DFT results

r2SCAN shifted to the HSE06 gap with spin–orbit coupling run on Hg4CdF10 [I4/m] finished: direct absorption edge (α = 1 μm⁻¹) = 3.77 eV, calculated absorption edge offset above Eg = 0.92 eV, direct absorption edge (α = 10 μm⁻¹) = 4.80 eV, α_direct at λ = 589 nm = 0.00 per μm, maximum theoretical PV efficiency for a 0.5-micrometer-thick absorber (direct absorption only) = 1.2 %
DFT (r2SCAN) run on TlGeClF6 [P1] finished: effective mass of holes at 16° to the bc-plane normal = 9.8 m₀, hole mass 14° off [011] = 22 m₀
r2SCAN with spin–orbit coupling run on Sr3SiO5 [P4/ncc], holes finished: Seebeck coefficient at 900 K and a carrier concentration of 1e+18 cm⁻³ = 868 uV/K, Seebeck coefficient at 900 K and a carrier concentration of 1e+19 cm⁻³ = 670 uV/K, Seebeck coefficient at 900 K and a carrier concentration of 1e+20 cm⁻³ = 471 uV/K, Seebeck coefficient at 900 K and a carrier concentration of 1e+21 cm⁻³ = 272 uV/K
DFT (r2SCAN) run on Zn9Au2La3 [Immm, no. 71] finished: shear modulus μ = 29.0 GPa, tensile modulus = 77.6 GPa, Poisson's ratio (μ) = 0.34, volumetric mass density = 8.52 g cm⁻³, K = 79.0 GPa, universal elastic anisotropy index = 0.46